DFT results

compound	space group	system	theory	remark	result
Sn2Zr6C	Fm-3m, #225	-	r2SCAN	-	absorption of a small sphere in water (400 to 700 nm) 12 μm²/μm³; absorption of a small sphere in water (700 to 1350 nm) 6.2 μm²/μm³
Sr2Ca2P2Se	I4/mmm	at 1 GPa	HSE06	-	volume 30.4 Å³ per atom
HfMn3SrN5	C2/c, #15	-	r2SCAN	-	density 6.61 g/cm³; energy above competing phases 78 meV/atom; cohesive energy 5.10 eV/atom
C10H8O2	P-1, #2	-	r2SCAN+rVV10	-	distance to the next valence band 0.00 eV
AlAgLa2S5	Cmc21, #36	-	r2SCAN	signs depend on the cell's orientation	piezoelectric stress coefficient (e15) -0.05 C/m²; piezoelectric stress coefficient (e24) 0.33 C/m²; piezoelectric stress coefficient (e31) -0.13 C/m²; piezoelectric stress coefficient (e32) 0.45 C/m²; piezoelectric stress coefficient (e33) -0.17 C/m²
AmFr2F8	I4/mmm, #139	-	r2SCAN	-	formation energy -2.80 eV per atom
AlMg3Sr4	P4/mmm, #123	neutral Mg antisite on the Sr site (8-fold site), supercell of 32 atoms	r2SCAN	-	mean outward shift of the defect site's first shell of neighbours -0.413 Å; largest shift of a host atom 0.532 Å
Ti3MnC2	P63/mmc	double counting: fixed, bands: r2scan, kelvin: 600	r2SCAN+DMFT at 600 K with a fixed double counting	-	magnetic ions' share of the states at the poorer edge of the gap by DMFT, taken as 0 if there is no gap or a wide band sets it 0.00 %
SrMoO4	P21/c	N on O's site, site 4e at 0.34 0.6 0.01	r2SCAN with HSE06 band edges	further charges may be stable	zero phonon line (electron capture at charge 0) 3.16 eV; relaxation energy (electron capture at charge 0) 1.07 eV; mean phonon energy (electron capture at charge 0) 64 meV; lower bound on the Huang Rhys factor (electron capture at charge 0) 16.7; classical barrier to nonradiative capture (electron capture at charge 0) 1.03 eV; emission peak if radiative (electron capture at charge 0) 2.10 eV
AlPSe3S	P1, #1	-	r2SCAN and r2SCAN+rVV10	-	refractive indices for light polarised (at θ = 70° from z and φ = 67° from x) 2.367; refractive indices for light polarised (at θ = 77° from z and φ = 162° from x) 2.409; refractive indices for light polarised (at θ = 24° from z and φ = −76° from x) 2.445
Sc2Ga2Al	Fdd2	-	r2SCAN	-	calculated band gap 0.00 eV
Zn2AuMgY4	R-3m, #166	-	r2SCAN	-	interband ε2 (0.5 eV) 60; interband ε2 (0.75 eV) 29; interband ε2 (1 eV) 21; interband ε2 (1.25 eV) 19; interband ε2 (1.5 eV) 18; interband ε2 (2 eV) 17
CsLuSeTe	R3m	-	MVS	-	calculated smallest direct gap 2.557 eV
Sb(01-12)–1L phosphorene interface	-	-	r2SCAN+rVV10	-	unrelaxed work of separation 0.412 J/m²; spacing 3.345 Å; work function of the contact 4.300 eV; change of vacuum level on adding the sheet 0.209 eV
a-Al0.39Si0.36Sr0.25Ox	-	-	HSE06	a learned potential made the glass	calculated gap with tail states 5.203 eV
CuAl2-type FeGe2	-	-	vdW-DF2	-	formation energy 0.21 eV per atom
MgLiKS2	I-4m2, #119	-	r2SCAN	-	hole mass (harmonic mean over directions) 1.183 m_e
PuO3	Pm-3m, #221	-	r2SCAN+U	-	electrons per atom (filled shells, Pu 6d) 1.4; band centre from the valence band top (filled shells, Pu 6d) -3.75 eV; electrons per atom (filled shells, Pu 5f) 4.6; band centre from the valence band top (filled shells, Pu 5f) -2.46 eV; electrons per atom (filled shells, O 2p) 4.4; band centre from the valence band top (filled shells, O 2p) -2.82 eV
Cu3AuLi2	P4/mmm, #123	at the lattice parameters of Pd2AuCu3	r2SCAN	-	lowest optical phonon at the zone centre (negative if imaginary) 71.67 cm⁻¹
Ba6IrCu2	Pnnm	-	r2SCAN	-	formation energy -0.07 eV per atom
pseudowollastonite-type SrSiO3	-	-	r2SCAN	-	Frohlich coupling (hole) 14; Frohlich coupling (electron) 2.8
RuPaAsH	P4/nmm, #129	-	r2SCAN	-	states at the Fermi level 0.63 per eV per atom
Zn11IrY	C2/m, #12	-	r2SCAN	-	mean Bader basin volume (Y) 15.9 Å³; mean Bader basin volume (Ir) 21.0 Å³; mean Bader basin volume (Zn) 14.6 Å³
SrPu4S8	C2/m	-	r2SCAN+rVV10	-	volume 29.9 Å³ per atom